We ran LDA on CdAg2GeTe4 (#121) (remark: doubtful: it includes the strain energy of another functional's geometry) and found that its E_f is -0.07 eV/atom.
When AlAuPdTi (#216) is calculated with r2SCAN, the average atomic basin volume of titanium from Bader analysis is 9.8 Å^3, the average atomic basin volume of palladium from Bader analysis is 20.7 Å^3, the average atomic basin volume of gold from Bader analysis is 24.1 Å^3 and the average atomic basin volume of aluminum from Bader analysis is 8.2 Å^3.
We ran r2SCAN+rVV10 on fcc Pt (110) grown on cubic MgAg (110), coincidence cell 2 and found that its work of separation is 3.69 J m⁻², its shortest film–substrate distance is 2.52 Å and its Φ(film) − Φ(substrate) is 1.25 eV.
When VRb2Se3 (#12) is calculated with HSE06, the calculated smallest direct gap is 2.26 eV.
When ScCeSb (#139) is calculated with r2SCAN+rVV10, the d ln M/d ln V is 0.14 and the bulk modulus is 64.0 GPa.
When a film of cubic CaO (100) on cubic Li2Se (110) is calculated with r2SCAN+rVV10 with HSE06 band edges, the VBM of the film relative to the substrate is -0.513 eV and the CBM of the film relative to the substrate is 1.12 eV.
When hexagonal V2AlC (0001) grown on cubic KBr (100) is calculated with r2SCAN+rVV10 (remark: this method failed a lab check: work of separation), the work of separation is 0.563 J m⁻².
When ordered Cs0.5Rb0.5HCl2 (#97) is calculated with PET-OMat-S (machine-learned potential), the shear modulus (VRH average) is 5.15 GPa, the VRH Young's modulus is 13.34 GPa, the elastic modulus C11 is 17.68 GPa, the elastic modulus C12 is 10.72 GPa, the elastic modulus C13 is 6.38 GPa and the elastic modulus C33 is 16.38 GPa.